With derived from HSE06, and from the study of self-trapping (r²SCAN+rVV10, with the carrier's self-interaction removed), we obtain for CsK3Sn2Cl8 [P1] a calculated band gap E_g less the depth of the STH state of 1.70 eV.